1. Sc<sub>4</sub>AuAlC<sub>2</sub> [P-6m2]: r2SCAN absorption of a small sphere in water (400 to 700 nm) 18 μm²/μm³, absorption of a small sphere in water (700 to 1350 nm) 7.6 μm²/μm³
2. Ta<sub>2</sub>Pd<sub>4</sub>Pt [C2/m]: r2SCAN absorption of a small sphere in water (400 to 700 nm) 7.5 μm²/μm³, absorption of a small sphere in water (700 to 1350 nm) 3.9 μm²/μm³
3. La<sub>2</sub>MgPt<sub>6</sub>B [R-3m]: r2SCAN absorption of a small sphere in water (400 to 700 nm) 14 μm²/μm³, absorption of a small sphere in water (700 to 1350 nm) 4.5 μm²/μm³
4. CrRh<sub>2</sub>O<sub>6</sub> [P-31m]: r2SCAN absorption of a small sphere in water (400 to 700 nm) 12 μm²/μm³, absorption of a small sphere in water (700 to 1350 nm) 12 μm²/μm³